Simulation summary

When Cs$_2$TiTeS$_2$ (Cmcm) is calculated with r2SCAN with spin–orbit coupling, the r²SCAN bandgap including SOC is 1.22 eV.
We ran r2SCAN with spin–orbit coupling on Rb$_6$CdF$_8$ (Fm$\bar{3}$m) and found that its r²SCAN bandgap including SOC is 5.26 eV.
When AgVBr$_6$ (R$\bar{3}$) is calculated with r2SCAN with spin–orbit coupling, the r²SCAN bandgap including SOC is 0.25 eV.
When SrCuInSe3 (P21/m) is calculated with r2SCAN with spin–orbit coupling, the r²SCAN bandgap including SOC is 0.60 eV.
When K$_2$ZnSnSe$_4$ (I$\bar{4}$2m) is calculated with r2SCAN with spin–orbit coupling, the r²SCAN bandgap including SOC is 2.09 eV.
When BaAgAsS$_4$ (I$\bar{4}$) is calculated with r2SCAN with spin–orbit coupling, the r²SCAN bandgap including SOC is 1.86 eV.
When RbI$_2$ (I4/mmm) is calculated with r2SCAN with spin–orbit coupling, the r²SCAN bandgap including SOC is 1.53 eV.
When RaCa2In6O12 (P-6) is calculated with r2SCAN with spin–orbit coupling, the r²SCAN bandgap including SOC is 2.67 eV.
We ran r2SCAN with spin–orbit coupling on Fr$_3$Pb$_2$F$_7$ (I4/mmm) and found that its r²SCAN bandgap including SOC is 2.67 eV.
We ran r2SCAN with spin–orbit coupling on Cs$_3$Pb$_2$PaS$_6$ (C2/m) and found that its r²SCAN bandgap including SOC is 1.71 eV.
We ran r2SCAN with spin–orbit coupling on FrCaBr$_3$ (Pm$\bar{3}$m) and found that its r²SCAN bandgap including SOC is 5.00 eV.
We ran r2SCAN with spin–orbit coupling on RbAuBr$_3$ (C2/m) and found that its r²SCAN bandgap including SOC is 0.38 eV.
We ran r2SCAN with spin–orbit coupling on RaSrBr$_4$ (R$\bar{3}$m) and found that its r²SCAN bandgap including SOC is 4.79 eV.
When BaAlSbS4 (P21/m) is calculated with r2SCAN with spin–orbit coupling, the r²SCAN bandgap including SOC is 2.52 eV.
When Li$_2$BaTiS$_4$ (I$\bar{4}$2m) is calculated with r2SCAN with spin–orbit coupling, the r²SCAN bandgap including SOC is 2.40 eV.
We ran r2SCAN with spin–orbit coupling on Cs$_3$NaHg$_2$H$_8$ (P$\bar{3}$m1) and found that its r²SCAN bandgap including SOC is 3.37 eV.